DFT results

Q: What does DFT (r2SCAN) give for the (001) surface plane of manganese aluminum (MnAl) (C2/m)?
A: The surface energy is 1.69 J/m2.

Task: estimate the DFT (r2SCAN) result for a SnTi<sub>7</sub>Zn<sub>16</sub>O<sub>32</sub>(22-1) slab (C2/m) (remark: may be polar).
Answer: surface energy 1.39 J/m2